[MACE-MPA-0+D3(BJ) (machine-learned potential)] wurtz-stannite Ag2HgGeS4 (Pmn2_1, #31): volume = 22.9 Å³ per atom
[r²SCAN] ordered Sn0.7Ge0.3O2 (P2/c, #13): calculated density = 6.87 g/cm^3, formation energy ΔE_cp relative to the most competing phases = 32 meV atom⁻¹, crystal binding energy relative to isolated atoms = 4.82 eV per atom
[HSE] Na4Pu3HfTe8 (R-3m, #166): calculated bandgap E_g for a single spin orientation = 2.18 eV
[r2SCAN with HSE06 band edges] ordered ZnTe0.2Se0.8 (I-4m2, #119), N incorporated on the Se sublattice (NSe), Wyckoff 4f, x = 0, y = 0.5, z = 0.05, most favourable chemical potentials for this defect: formation energy at the VBM for charge state 0 = 2.60 eV, formation energy at the VBM for charge state -1 = 2.68 eV
[HSE] Na4HgF7 (Cm, #8): size of the largest magnetic moment inside any mercury atomic sphere = 0.23 Bohr magnetons, size of the largest magnetic moment inside any fluorine atomic sphere = 0.18 Bohr magnetons
[r²SCAN] La3Fe2Ge7 (Cmmm): average volume of lanthanum atoms by Bader partitioning = 21.6 Å3, average volume of iron atoms by Bader partitioning = 14.1 Å3, average volume of germanium atoms by Bader partitioning = 22.1 Å3
[r²SCAN] LaZnGe (I41md): average partial charge on lanthanum by Bader partitioning = 1.48 e, average partial charge on zinc by Bader partitioning = -0.34 e, average partial charge on germanium by Bader partitioning = -1.15 e
[r2SCAN+U] CrV2O6 (Pc, #7): Cr-site V_zz = -1.27 ×10²¹ V/m², chromium electric field gradient (EFG) asymmetry parameter = 0.54, magnitude of e²qQ/h at the Cr site = 4.61 MHz, highest zero-field quadrupole resonance frequency of the Cr nuclei = 2.42 MHz
[r2SCAN+U] NaTlPuBr6 (P-31c): E above hull = 21 meV atom⁻¹, calculated density = 4.71 g/cm^3
[HSE] CdZn2S2Te (P3m1, #156): calculated band gap = 1.23 eV
[r²SCAN] Ba(N3)2 (P2_1/m, #11): Ba RMS displacement per axis at 0 K = 0.041 angstrom, N RMS displacement per axis at 0 K = 0.074 angstrom
[r²SCAN] Y2MnAg (P4/mmm): yttrium 4d occupation number per atom = 2.3, barycentre of the filled part of the Y 4d band referenced to the Fermi energy = -1.64 eV, manganese 3d occupation number per atom = 5.4, barycentre of the filled part of the Mn 3d band referenced to the Fermi energy = -3.43 eV, silver 4d occupation number per atom = 9.7, barycentre of the filled part of the Ag 4d band referenced to the Fermi energy = -5.20 eV